Task: estimate the r2SCAN+rVV10 result for AgIn5Te8 [P-42m].
Answer: volume of the unit cell 488.9 Å³ and number of atoms in the cell 14

Q: What does PBE give for Co4B3 [C2/c]?
A: The cell volume is 232.2 Å³ and the number of formula units Z is 4.

Task: estimate the r²SCAN result for LuInSc2Tl4Se8 [C2/m].
Answer: unit cell volume (Z = 2) 865.4 Å³

Q: What does r²SCAN give for ZnAl3SiN5 [P1]?
A: The unit cell volume is 103.5 Å³ and the number of atoms in the cell is 10.

Task: estimate the r²SCAN result for HfTi2Ru3Fe3Ge3 [Imm2].
Answer: cell volume V (24 atoms) 319.4 Å³

Task: estimate the r²SCAN result for YRhF6 [R-3].
Answer: volume of the conventional unit cell (hexagonal axes, Z = 3) 351.6 Å³

Task: estimate the r²SCAN result for ScFe6Ge6 [P6/mmm].
Answer: unit cell volume (Z = 1) 179.9 Å³

Q: What does EAM (force field) give for TaPt [R-3m]?
A: The conventional cell volume (hexagonal axes) is 98.22 Å³ and the number of atoms in the cell is 6.

Q: What does LDA give for YCo2Ge2 [I4/mmm]?
A: The cell volume (Z = 2) is 147.7 Å³.

Task: estimate the PBEsol result for the hafnium tantalum nickel silicide HfTaNiSi3 [Amm2].
Answer: unit cell volume 179.5 Å³, number of formula units Z 2 and volume per atom 14.96 Å³

Task: estimate the optB88-vdW result for SnS2 [Fd-3m].
Answer: unit cell volume 1147 Å³, number of formula units Z 16 and volume per atom 23.89 Å³

Task: estimate the PBE result for fcc strontium.
Answer: unit-cell volume 218.9 Å³ and number of atoms in the cell 4

Task: estimate the MACE-MPA-0 (machine-learned potential) result for TiPtIn intermetallic [P-62m].
Answer: volume of the conventional unit cell 161.6 Å³ and number of formula units Z 3

Q: What does PBEsol give for PdBi [P63/mmc]?
A: The volume of the unit cell is 88.47 Å³, the number of atoms in the cell is 4 and the volume per atom is 22.12 Å³.

Task: estimate the PET-OMat-S (machine-learned potential) result for ordered In0.75Ga0.25Sb0.25As0.75 [P3m1].
Answer: volume of the unit cell 239.3 Å³ and number of atoms in the cell 8

Q: What does PBEsol give for Co4PtNi intermetallic [P-6m2]?
A: The conventional cell volume is 68.61 Å³ and the number of formula units Z is 1.